Computed values

We ran r2SCAN+rVV10 on RhKCsCl$_6$ in P312, no. 149 and found that its separation of the two highest valence bands in the VBM spin channel is 0.01 eV.